Q: What does r²SCAN+rVV10 give for SnAl3RbAs4 [P3m1]?
A: The conventional cell volume is 235.3 Å³ and the number of formula units Z is 1.

Q: What does r2SCAN give for Zr2Pd3Ag [P4mm]?
A: The conventional cell volume (Z = 1) is 105.4 Å³ and the volume per atom is 17.57 Å³.

Q: What does LDA give for ordered Si0.5Ge2.5N4 [Pm]?
A: The conventional cell volume (14 atoms) is 162.4 Å³.

Task: estimate the r²SCAN+rVV10 result for Ru2TiP3 [P212121].
Answer: conventional cell volume (Z = 4) 333.4 Å³ and volume per atom 13.89 Å³

Task: estimate the OFR2 result for ZnRuNbHf [I4/mmm].
Answer: conventional cell volume (Z = 4) 261.3 Å³ and volume per atom 16.33 Å³

Q: What does RPBE give for AuW3 [Fm-3m]?
A: The conventional cell volume is 269.4 Å³ and the number of formula units Z is 4.

Task: estimate the r2SCAN result for Na6Mg2Al2HfSnO12 [C2].
Answer: conventional cell volume (48 atoms) 514.6 Å³

Task: estimate the PBEsol result for Rh2As2SeS [P21].
Answer: conventional cell volume 199.4 Å³ and number of formula units Z 2

Q: What does PET-OMat-S (machine-learned potential) give for CuAlSTe [I212121]?
A: The conventional cell volume (Z = 4) is 368.3 Å³ and the volume per atom is 23.02 Å³.

Q: What does r²SCAN+rVV10 give for BiF5 [C2/c]?
A: The conventional cell volume (24 atoms) is 356.9 Å³.

Task: estimate the GAM result for Ag2AuCu5 [Cmmm].
Answer: conventional cell volume 241.8 Å³ and number of atoms in the cell 16

Q: What does r2SCAN give for Ga2Zn2N2SO [Pm]?
A: The conventional cell volume (Z = 1) is 107.3 Å³.

Q: What does HSE06 give for Ba2Sb [I4/mmm]?
A: The conventional cell volume (Z = 4) is 520.8 Å³ and the volume per atom is 43.40 Å³.

Q: What does r²SCAN+rVV10 give for Nb3F7 [Cmce]?
A: The conventional cell volume (Z = 8) is 1142 Å³.

Q: What does r²SCAN+rVV10 give for Zr4SnSe6Te4 [P3m1]?
A: The conventional cell volume (Z = 1) is 422.2 Å³ and the volume per atom is 28.15 Å³.

Task: estimate the r2SCAN result for AuMoSe4 [P2/m].
Answer: conventional cell volume (Z = 1) 140.4 Å³

Q: What does r2SCAN give for Ba5AuZn4 [P4/mmm]?
A: The conventional cell volume (Z = 1) is 334.1 Å³.

Task: estimate the LDA result for In6P2As3Sb [P-4m2].
Answer: conventional cell volume (12 atoms) 331.8 Å³

Q: What does r2SCAN give for Ta2Co3Ni3 [Pmmm]?
A: The conventional cell volume is 94.72 Å³ and the number of atoms in the cell is 8.

Task: estimate the AM05 result for löllingite-type ruthenium diarsenide.
Answer: conventional cell volume 98.80 Å³ and number of atoms in the cell 6

Q: What does PBEsol give for ZnPtGe [R-3m]?
A: The conventional cell volume (hexagonal axes) is 310.1 Å³ and the number of formula units Z is 6.

Task: estimate the PBEsol result for PaPtSn [F-43m].
Answer: conventional cell volume 287.5 Å³ and number of formula units Z 4

Task: estimate the LDA result for AlGa3PN2As [Pm].
Answer: conventional cell volume 124.2 Å³, number of formula units Z 1 and volume per atom 15.53 Å³

Task: estimate the r2SCAN result for CaMgCu [Pbcm].
Answer: conventional cell volume 275.7 Å³ and number of formula units Z 4

Q: What does r2SCAN give for La3Ru2Sn3 [C2/m]?
A: The conventional cell volume (Z = 2) is 417.0 Å³.

Q: What does HISS give for ScYSe2 [R3m]?
A: The conventional cell volume (hexagonal axes, 12 atoms) is 263.8 Å³.

Task: estimate the r²SCAN+rVV10 result for Ba2Ge3Te [P21/m].
Answer: conventional cell volume (Z = 2) 443.5 Å³

Task: estimate the PET-MAD-S 1.6 (machine-learned potential) result for K2NaH3F6 [C2/m].
Answer: conventional cell volume 357.0 Å³ and number of atoms in the cell 24

Task: estimate the PBEsol result for Al6CoFeCr4 [Amm2] (remark: not the ground state).
Answer: conventional cell volume 306.6 Å³, number of atoms in the cell 24 and volume per atom 12.78 Å³

Q: What does r2SCAN give for zinc aluminate (ZnAl2O4) [Imma]?
A: The conventional cell volume (28 atoms) is 264.8 Å³.

Task: estimate the AM05 result for ruthenium (Ru) [Fm-3m].
Answer: conventional cell volume 53.33 Å³ and number of atoms in the cell 4

Task: estimate the WC result for ordered Al0.75In0.25N [Pm-3m].
Answer: conventional cell volume 78.07 Å³ and number of atoms in the cell 8